We ran r2SCAN+rVV10 on C<sub>7</sub>H<sub>16</sub>N<sub>8</sub>O<sub>4</sub>S<sub>2</sub> (space group C2) and found that its ΔE<sub>hull</sub> is 68 meV per atom, its crystal binding energy relative to isolated atoms is 4.41 eV per atom and its calculated density is 1.65 g/cm³.
When GaIn<sub>5</sub>Br<sub>6</sub> (space group C2/m) is calculated with r2SCAN+rVV10, the ΔE<sub>hull</sub> is 87 meV per atom, the crystal binding energy relative to isolated atoms is 2.74 eV per atom and the calculated density is 4.84 g/cm³.
As measured, Cu2CdSiTe4 (I-42m) has a density of 5.86 g/cm³ (stannite, 300 K, X-ray). We ran r2SCAN+rVV10 on stannite Cu2CdSiTe4 (space group I-42m) and found that its ΔE<sub>hull</sub> is 8 meV per atom, its crystal binding energy relative to isolated atoms is 3.26 eV per atom, its calculated density is 5.86 g/cm³ and its formation enthalpy with spin-orbit coupling is -0.196 eV per atom.
When Y<sub>2</sub>La<sub>2</sub>Ca<sub>3</sub> (space group Cmmm) is calculated with r²SCAN, the ΔE<sub>hull</sub> is 63 meV per atom, the crystal binding energy relative to isolated atoms is 3.13 eV per atom and the calculated density is 3.52 g/cm³.